Calculations on CuK₄O₂RbTe [P4/mmm] with MACE-MPA-0 (machine-learned potential) yield a conventional cell volume of 273.3 Å³ and a number of formula units Z of 1. Calculations on CaHf₂O₆Pb [Pmm2] with PBEsol yield a conventional cell volume (10 atoms) of 139.8 Å³. With SevenNet-0 (machine-learned potential), we obtain for BiLiO₃ [R3̄c] a conventional cell volume (hexagonal axes) of 380.5 Å³ and a number of formula units Z of 6. Calculations on Zr2ZnC [P63/mmc] with SevenNet-0 (machine-learned potential) yield a conventional cell volume of 138.2 Å³, a number of atoms in the cell of 8 and a volume per atom of 17.28 Å³.